Calculated properties

crystal  space group  functional  result
WNbZrHf$_{2}$C$_{5}$  P6$_{3}$mc  r²SCAN  conventional cell volume 235.6 Å³; number of atoms in the cell 20
CsCl-type CdAg  -  PET-OMat-S (machine-learned potential)  conventional cell volume 39.04 Å³; number of atoms in the cell 2
Zn$_{3}$AsCl$_{2}$I  Pm  PBEsol  conventional cell volume 186.7 Å³; number of atoms in the cell 7
Bi$_{4}$Se$_{3}$  C2/m  PET-OMat-S (machine-learned potential)  conventional cell volume (Z = 2) 465.2 Å³
monoclinic Cu2GeS3  Cc  r2SCAN+rVV10  conventional cell volume 433.2 Å³; number of formula units Z 4; volume per atom 18.05 Å³
W3ZnC2N2  P63/mmc  r²SCAN  conventional cell volume 162.1 Å³; number of atoms in the cell 16
Ta$_{2}$Li$_{2}$P$_{3}$Cl$_{3}$  Amm2  PBE  conventional cell volume (Z = 2) 373.4 Å³
ZrTe2  Pa-3  r2SCAN+rVV10  conventional cell volume (12 atoms) 362.3 Å³
ScAs$_{3}$Te$_{6}$  R3m  r2SCAN+D3(BJ)  conventional cell volume (hexagonal axes, Z = 3) 851.1 Å³; volume per atom 28.37 Å³
Mo$_{2}$W$_{11}$C$_{13}$  P-6m2  r²SCAN  conventional cell volume 270.4 Å³; number of formula units Z 1; volume per atom 10.40 Å³
Hf$_{4}$ZrN$_{5}$  I4/m  optB88-vdW  conventional cell volume 237.1 Å³; number of formula units Z 2; volume per atom 11.85 Å³
InAg$_{4}$Ba$_{2}$Ge$_{3}$  P-4m2  PBEsol  conventional cell volume (Z = 1) 230.5 Å³